Calculated properties

r2SCAN+rVV10 run on CuCrP2S6 (space group P21/c), (001) facet, top layer 6 S, then Cu finished: local magnetic moment of the topmost Cr atoms = 2.77 μ_B
HSE06 run on C (space group Fd-3m), Ce on C's site finished: luminescence band width at 300 K for capture of an electron by the defect with charge +1 = 0.45 eV
SevenNet-0 (machine-learned potential) run on Na2NbCl2Br4 (space group C2/m) finished: heat of formation = -1.39 eV/atom
r2SCAN+rVV10 run on NbTe2 (space group P63/mmc) finished: crystal density = 6.92 g cm⁻³ [measured: NbTe2 (C2/m): density = 7.6 g/cm³]
HSE06 run on Nb2RuPdSn2 (space group I-42d) finished: calculated band-gap energy = 0.99 eV
r2SCAN run on EuTl2 (space group P63/mmc) finished: R at λ = 450 nm = 64 %, R at λ = 550 nm = 67 %, R at λ = 633 nm = 66 %, R at λ = 650 nm = 65 %
r2SCAN run on InP, zinc-for-indium substitution paired with a nitrogen-for-phosphorus substitution (remark: at or just beyond a band edge in HSE06) finished: transition level ε(0/1-) measured from the VBM = -0.38 eV
HSE06 run on LiTlTeSe3 (space group Cmcm) finished: calculated energy gap including spin-orbit interaction = 0.00 eV
PBEsol run on Ti3GaC (space group Pm-3m) finished: heat of formation = -0.70 eV/atom
r2SCAN+rVV10 run on Si27.2Al11.1O42.5N19.1 glass (remark: a learned potential made the glass) finished: mass per unit volume = 2.787 g cm⁻³, E = 140.606 GPa, mean number of nearest neighbours around a cation = 4.110, average bond distance = 1.721 Å, energy of formation ΔE_f = -2.342 eV/atom
BEEF-vdW run on monoclinic Cu2GeS3 (space group Cc) finished: heat of formation = -0.32 eV/atom [measured: formation enthalpy = -226 kJ/mol, or -0.39 eV/atom (298 K, EMF)]
r2SCAN-L run on Pt3Se8 (space group R-3) finished: atomic volume = 21.4 Å3/atom